According to r2SCAN with HSE06 band edges, a strontium interstitial in scheelite strontium tungstate [I4₁/a] (remark: further charges may be stable) has an unpaired-electron count n_unp at a net charge of +2 of 0.00, an unpaired-electron count n_unp at a net charge of +1 of 1 and an unpaired-electron count n_unp at a net charge of 0 of 2. According to r2SCAN with HSE06 band edges, a fluorine antisite on the oxygen site in orthorhombic YOF (yttrium oxyfluoride) [Pnma] (remark: further charges may be stable) has an unpaired-electron count n_unp at a net charge of +1 of 0.00, an unpaired-electron count n_unp at a net charge of 0 of 1 and an unpaired-electron count n_unp at a net charge of -1 of 0.00. According to r2SCAN with HSE06 band edges, interstitial Mg in HfO2 [Pca21] (remark: further charges may be stable) has an unpaired-electron count n_unp at a net charge of +2 of 0.00 and an unpaired-electron count n_unp at a net charge of +1 of 1. At the r2SCAN with HSE06 band edges level, tantalum incorporated on the niobium sublattice in monoclinic Nb₂O₂(Se₂O₅)(SeO₃)₂ [Pc] (Wyckoff position 2a (0.35, 0.49, 0.89)) shows an unpaired-electron count n_unp at a net charge of +3 of 1, an unpaired-electron count n_unp at a net charge of +2 of 0.00, an unpaired-electron count n_unp at a net charge of +1 of 1 and an unpaired-electron count n_unp at a net charge of 0 of 0.00. At the r2SCAN+rVV10 with HSE06 band edges level, a sulfur monovacancy in hexagonal ordered W₀.₅Mo₀.₅S₂ [P6̄m2] (2g (0, 0, 0.38)) shows an unpaired-electron count n_unp at a net charge of 0 of 0.00 and an unpaired-electron count n_unp at a net charge of -1 of 1. According to r2SCAN+rVV10 with HSE06 band edges, tin incorporated on the indium sublattice in monoclinic copper magnesium indium telluride (CuMgInTe₃) [Cm] has an unpaired-electron count n_unp at a net charge of +1 of 0.00, an unpaired-electron count n_unp at a net charge of 0 of 1 and an unpaired-electron count n_unp at a net charge of -1 of 0.00. According to r2SCAN with HSE06 band edges, Ge on P's site in marcasite-type RuP2 [Pnnm] has an unpaired-electron count n_unp at a net charge of 0 of 1 and an unpaired-electron count n_unp at a net charge of -1 of 0.00. At the r2SCAN+rVV10 with HSE06 band edges level, oxygen incorporated on the chlorine sublattice in orthorhombic C₁₃H₁₁ClCuN₃ [Cmc2₁] (remark: further charges may be stable) shows an unpaired-electron count n_unp at a net charge of 0 of 1 and an unpaired-electron count n_unp at a net charge of -1 of 0.00. According to r2SCAN+rVV10 with HSE06 band edges, S on Cd's site in HgCd2S3 [Cc] (site 4a at 0.0 0.25 0.5) (remark: further charges may be stable) has an unpaired-electron count n_unp at a net charge of +2 of 0.00, an unpaired-electron count n_unp at a net charge of +1 of 1 and an unpaired-electron count n_unp at a net charge of 0 of 0.00. According to r2SCAN with HSE06 band edges, Zn on Sr's site in SrZnAsF [P4/nmm] has an unpaired-electron count n_unp at a net charge of 0 of 0.00, an unpaired-electron count n_unp at a net charge of -1 of 1 and an unpaired-electron count n_unp at a net charge of -2 of 0.00. According to r2SCAN with HSE06 band edges, an indium monovacancy in tetragonal InO (indium monoxide) [I4/mmm] (remark: further charges may be stable) has an unpaired-electron count n_unp at a net charge of +1 of 0.00, an unpaired-electron count n_unp at a net charge of -1 of 0.00 and an unpaired-electron count n_unp at a net charge of -2 of 1. At the r2SCAN with HSE06 band edges level, a phosphorus monovacancy in tetragonal magnesium beryllium tin phosphide (MgBeSn₂P₄) [I4̄] shows an unpaired-electron count n_unp at a net charge of +1 of 0.00, an unpaired-electron count n_unp at a net charge of 0 of 1 and an unpaired-electron count n_unp at a net charge of -1 of 0.00.